Calculated properties

gallium phosphide / a model fitted to full electron-phonon transport (PBEsol, on bands fitted to HSE06's) / highest direction-averaged electron power factor (PF), modelled by a fit to full matrix elements: 45 μW/(cm K²)